DFT results

* monoclinic MoNaRbS4 (P21/m, #11): r2SCAN+rVV10 energy above hull (E_hull) 33 meV per atom, atomization energy per atom 3.93 eV per atom, density ρ 2.90 g/cm3
* monoclinic ZnNa2AsH (P21/m, #11): r²SCAN energy above hull (E_hull) 0.0 meV per atom, atomization energy per atom 2.21 eV per atom, density ρ 3.44 g/cm3
* C2H4N4O2S2 (P21/c): r2SCAN+rVV10 energy above hull (E_hull) 251 meV per atom, atomization energy per atom 4.24 eV per atom, density ρ 1.91 g/cm3